Computed values

DFT (r2SCAN) run on TiNiB3 in Cmcm finished: ρλ product along the least favorable axis = 17.5 ×10⁻¹⁶ Ω m², transport spin polarisation = 20 %
DFT (r2SCAN) run on V3MnFe in C2/m finished: ρλ product along the least favorable axis = 10.9 ×10⁻¹⁶ Ω m², transport spin polarisation = -54 %
DFT (r2SCAN) run on Ta5NbMo4 in P4/mmm finished: ρλ product along the least favorable axis = 11.8 ×10⁻¹⁶ Ω m²
DFT (r2SCAN) run on Sr2Ir5Si4 in Fmmm finished: ρλ product along the least favorable axis = 45.9 ×10⁻¹⁶ Ω m²
DFT (r2SCAN) run on Ag2CdIn2 in C2/m finished: ρλ product along the least favorable axis = 15.8 ×10⁻¹⁶ Ω m²
r2SCAN+rVV10 run on Sn3IrS8 in R-3m finished: ρλ product along the least favorable axis = 52.3 ×10⁻¹⁶ Ω m²
DFT (r2SCAN) run on Mg3Ag5Sn in P63/mcm finished: ρλ product along the least favorable axis = 18.7 ×10⁻¹⁶ Ω m²
DFT (r2SCAN) run on La5Sc in P-62m finished: ρλ product along the least favorable axis = 21.7 ×10⁻¹⁶ Ω m²
DFT (r2SCAN) run on Mg4IrPdSi2 in P-6m2 finished: ρλ product along the least favorable axis = 811 ×10⁻¹⁶ Ω m²
DFT (r2SCAN) run on Pd2CuIn3 in P4/mmm finished: ρλ product along the least favorable axis = 15.1 ×10⁻¹⁶ Ω m²
DFT (r2SCAN) run on LaIrSbO in P4/nmm finished: ρλ product along the least favorable axis = 320 ×10⁻¹⁶ Ω m²
DFT (r2SCAN) run on AgZnSn in C2/m finished: ρλ product along the least favorable axis = 16.8 ×10⁻¹⁶ Ω m²
DFT (r2SCAN) run on CaNi3P2 in C2/m finished: ρλ product along the least favorable axis = 33.8 ×10⁻¹⁶ Ω m²
DFT (r2SCAN) run on Pt2ScO6 in P-31m finished: ρλ product along the least favorable axis = 42.9 ×10⁻¹⁶ Ω m², transport spin polarisation = -100 %
DFT (r2SCAN) run on CaAu3 in Pmmn finished: ρλ product along the least favorable axis = 14.3 ×10⁻¹⁶ Ω m²
DFT (r2SCAN) run on Pd2RhO4 in C2/m finished: ρλ product along the least favorable axis = 95.3 ×10⁻¹⁶ Ω m², transport spin polarisation = -93 %
DFT (r2SCAN) run on Fe5Ir4 in I4/mmm finished: ρλ product along the least favorable axis = 19.0 ×10⁻¹⁶ Ω m²
DFT (r2SCAN) run on BaNi2Zn in Pmma finished: ρλ product along the least favorable axis = 36.1 ×10⁻¹⁶ Ω m²
DFT (r2SCAN) run on AgAl3 in P-1 finished: ρλ product along the least favorable axis = 9.35 ×10⁻¹⁶ Ω m²
DFT (r2SCAN) run on Hf2RhPd in C2/m finished: ρλ product along the least favorable axis = 16.5 ×10⁻¹⁶ Ω m²
DFT (r2SCAN) run on Zn3In5 in Cmmm finished: ρλ product along the least favorable axis = 8.96 ×10⁻¹⁶ Ω m²
DFT (r2SCAN) run on La2Zn4Al3Sn in P-4m2 finished: ρλ product along the least favorable axis = 45.8 ×10⁻¹⁶ Ω m²
DFT (r2SCAN) run on SrLa2Si2 in P4/mbm finished: ρλ product along the least favorable axis = 48.7 ×10⁻¹⁶ Ω m²
DFT (r2SCAN) run on CrRu5 in Cm finished: ρλ product along the least favorable axis = 12.0 ×10⁻¹⁶ Ω m²